Computed values

Formula  Symmetry  Case  Theory  Result  lab value
VPaCl6  C2/m  -  r2SCAN+U+rVV10  in-plane electron effective mass 2.2 m_e; density of states effective mass for electrons 8.5 m_e; conduction band effective density of states Nc at room temperature 6.2e+20 cm⁻³; energy distance to the next-lowest conduction band with the same spin orientation 0.08 eV; energy offset to the CBM of the other spin channel 0.45 eV; hole density-of-states effective mass 23 m_e  -
Hf2Zr3Zn3  Immm  -  r2SCAN  real part ε1 of the complex permittivity for 633 nm light 1.8; ε2 at 633 nm 23  -
TiSc2Se4  C2/m  -  r2SCAN shifted to the HSE06 gap  refractive index at 589 nm in a direction 3° from the a axis 2.87; n (λ = 589 nm, E at 7° to b) 2.60; refractive index n for 589 nm light polarised almost normal to the a–b plane 2.95  -
CsCl-type potassium hydride  Pm-3m  +2.4% (001) biaxial strain  PBEsol  lowest optical phonon frequency at Γ (imaginary shown as negative) 367.5 cm⁻¹; ⟨ε∞⟩ 3.194; mean long-wavelength refractive index 1.787; optical anisotropy Δn (ne − no) -0.008  unstrained KH (cubic, Fm-3m): refractive index 1.453 (at 589 nm)
GaTlSiO4  P6_3  -  HSE06  calculated lowest direct bandgap 5.39 eV; calculated Eg^SOC 5.17 eV; calculated smallest direct gap including spin–orbit coupling (SOC) 5.19 eV  -
PbGaO(BO3)  Pnma  (001) surface, ending in O over Pb, B, 2 O, O and 2 Ga, from the bulk band edges  HSE06  surface IP 8.05 eV  -
RbSbS2O8  R32  -  r2SCAN  convex hull distance ΔE_hull 54 meV per atom; cohesion energy 4.22 eV/atom; ρ_calc 3.59 g/cm^3; E_form (SOC) -1.555 eV/atom  -
film of HfSi on Si(100), with Mg segregated at the interface  -  -  r2SCAN  interface energy per unit area 1.73 J/m²  -